{"compound": "MnFeCo3PtNi2", "space_group": "P2/m", "system": "+3.6% biaxial strain in the (001) plane, other dimensions held", "method": "HSE12", "density of states within about 0.2 eV of the Fermi level [states/eV per atom]": 0.209, "spin polarisation near the Fermi level [%]": -26.87, "largest spin moment on one atom [μB]": 4.089}
{"compound": "D019 MoRh3", "space_group": "P63/mmc", "method": "DFT-r2SCAN", "density of states within about 0.2 eV of the Fermi level [states/eV per atom]": 0.791}
{"compound": "Ti2GeC", "space_group": "R-3m", "method": "r2SCAN+D3(BJ)-ATM", "remark": "doubtful: the average over energy may be far from the value at the Fermi level itself, and can even change the other way", "density of states within about 0.2 eV of the Fermi level [states/eV per atom]": 0.506, "mean Fermi velocity [10⁵ m/s]": 4.062}
{"compound": "Ga2AsSb", "space_group": "R3m", "method": "DFT-r2SCAN", "density of states within about 0.2 eV of the Fermi level [states/eV per atom]": 0.021}